Q: What does r2SCAN meta-GGA give for Ba2ZnP2 (Ibam)?
A: The volume of the unit cell (Z = 4) is 573.8 Å³.

Task: estimate the r2SCAN meta-GGA result for HfTiNbIn (P4mm).
Answer: volume of the unit cell (4 atoms) 78.59 Å³

Task: estimate the r2SCAN meta-GGA result for CdGaAsS (R3m).
Answer: volume of the unit cell (hexagonal axes) 287.1 Å³ and number of atoms in the cell 12

Task: estimate the BEEF-vdW result for Ba2Rh2Si3Ge3 (C2).
Answer: volume of the unit cell 416.4 Å³ and number of formula units Z 2

Task: estimate the r2SCAN+rVV10 result for Sn2Ni3Cu2 (No. 166).
Answer: volume of the unit cell (hexagonal axes, Z = 3) 285.9 Å³

Q: What does DFT (PBE) give for ordered In0.5Ga0.5As (No. 156)?
A: The volume of the unit cell (4 atoms) is 106.8 Å³.

Task: estimate the MACE-MPA-0 (machine-learned potential) result for Nb2TaC3 (No. 139).
Answer: volume of the unit cell 136.3 Å³, number of formula units Z 2 and volume per atom 11.36 Å³

Q: What does r2SCAN meta-GGA give for ordered ZnTe0.5S0.5 (No. 8)?
A: The volume of the unit cell (16 atoms) is 381.6 Å³.